r²SCAN run on FrLiF2 [C2/c] finished: volume = 18.8 Å³ per atom
r²SCAN run on orthorhombic KLi₂As [Pmmn] finished: electron mass (along b) = 0.23 m_e, electron mass (along c) = 0.29 m_e, electron mass (along a) = 0.38 m_e